Calculated properties

compound, space group, theory, density of states effective mass for electrons [m_0], electron effective density of states (Nc) at 300 K [per cm³], energy separation to the next conduction band of the same spin [eV], hole mass [m_0], DOS effective mass m*_DOS (holes) [m_0], NV (300 K) [per cm³]
AlVO3, P21/m, r2SCAN+U, 10, 7.9e+20, 0.16, 7.2, 12, 9.9e+20